crystal & space group & system & functional & remark & result \\
\hline
TiV$_2$Co$_6$Sn$_3$ & Immm & at 16 GPa & r2SCAN & - & longest Sn bond length in the first coordination shell 2.551 Å; relative volume variation -7.077 % \\
NiPd2Te2 & Ibam & dilute Ga solute & r2SCAN & it replaces Te; with a chemical potential of -0.4 eV for the replaced atom & heat of solution with respect to the pure elemental solute -0.74 eV \\